Within r2SCAN+rVV10 shifted to the HSE06 gap, monoclinic C10H14O2 [P21] is found to have an onset of direct absorption at 1 per μm of 4.89 eV, a theoretical onset above band gap of 0.00 eV, an onset of direct absorption at 10 per μm of 4.89 eV, a direct absorption at 589 nm of 0.00 per μm and an efficiency of an ideal solar cell 0.5 μm thick by direct absorption of 0.0 %. Experiment gives undoped Na2MoO4 (Fd-3m) an optical gap of 4.57 eV (absorption edge from [F(R)hv]^2 plot, UV-Vis diffuse reflectance). Mo-site vanadium in gamma-sodium molybdate (1 out of 4) was studied in DSH, where its theoretical widest gap near the Fermi level equals 3.943 eV, its theoretical gap between filled and empty levels equals 2.879 eV, its net spin moment of the cell equals 1 μB and its largest spin moment on one atom equals 0.351 μB. rhombohedral Zr2Co3Ni [R-3m] was studied in r2SCAN meta-GGA, where its states at the Fermi level per eV per atom of its element (Zr 4d) equals 0.95, its states at the Fermi level per eV per atom of its element (Co 3d) equals 0.69 and its states at the Fermi level per eV per atom of its element (Ni 3d) equals 0.48. Within SevenNet-0+D3(BJ) (machine-learned potential), orthorhombic BeZn2SeTe2 [Imm2] is found to have a lowest optical phonon at the zone centre (negative if imaginary) of 44.44 cm⁻¹. Within r2SCAN shifted to the HSE06 gap, monoclinic Ca2P2S6 [P21/c] is found to have a refractive index at 589 nm (along b) of 2.33, a refractive index at 589 nm (nearly perpendicular to the bc plane) of 2.36 and a refractive index at 589 nm (at 7° from c) of 2.40. MnPS3 [P-31m] was studied in HSE06 hybrid DFT, where its electronic permittivity equals 5.41, its refractive index equals 2.33, its birefringence equals 0.464, its reflectance below the gap equals 0.159 and its electronic polarisability equals 14.5 Å³ per formula unit. cubic MgMn4S8 [F-43m] was studied in r2SCAN meta-GGA, where its electrons per atom (filled shells, Mn 3d) equals 5.2, its band centre from the Fermi level (filled shells, Mn 3d) equals -3.90 eV, its electrons per atom (filled shells, S 3p) equals 4.8 and its band centre from the Fermi level (filled shells, S 3p) equals -3.54 eV. cubic Ba2ZrPdO6 [Fm-3m] was studied in mBEEF, where its energy of formation equals -2.67 eV per atom. tetragonal MgGa2Bi [P4/mmm] was studied in r2SCAN meta-GGA, where its mean Bader basin volume (Mg) equals 7.7 Å³, its mean Bader basin volume (Ga) equals 23.5 Å³ and its mean Bader basin volume (Bi) equals 36.3 Å³. Within r2SCAN+U, triclinic Fe5Sb(PO4)6 [P1] is found to have an other spins edge below the valence band top of 1.18 eV and an other spins edge above the conduction band bottom of 0.08 eV. rhombohedral CdB2GeO6 [R-3] was studied in HSE06 hybrid DFT, where its theoretical smallest direct gap equals 5.782 eV. Within r2SCAN meta-GGA, tetragonal NaGdRe4O16·4H2O [P-4n2] is found to have a field gradient Vzz (Na) of 0.36 ×10²¹ V/m², a field gradient's asymmetry (Na) of 0.00, a quadrupole coupling size (Na) of 0.913 MHz, a highest NQR line (Na) of 0.456 MHz, a field gradient Vzz (Gd) of -9.65 ×10²¹ V/m² and a field gradient's asymmetry (Gd) of 0.62. Within r2SCAN meta-GGA, a (0001)-oriented surface of rhombohedral TlBiO3 [R-3] is found to have a surface semilocal ionisation energy of 5.67 eV and a surface semilocal electron affinity of 4.05 eV. A (1 1 0)-oriented surface of tetragonal Ag4TeSe5 [I4/m] (AgSe-terminated, with Se beneath) was studied in r2SCAN meta-GGA, where its work function equals 4.96 eV. A (1 1 0)-oriented surface of dittmarite-type NH4CoPO4·H2O (H-terminated, with half a layer of H, O and O beneath) was studied in r2SCAN+U+rVV10, where its tensile surface stress averaged over directions equals 0.1 N/m. MgTiSiO5 [P1] was studied in r2SCAN meta-GGA, where its theoretical band gap equals 3.31 eV.